Calculations on Sr2La6Cu3IrO16 (space group C2/m) with r²SCAN shifted to the HSE06 gap yield a RI (589 nm, ⊥ bc plane) of 2.23, a refractive index at 589 nm for light polarized along c of 2.89 and a n_b(589 nm) of 2.93.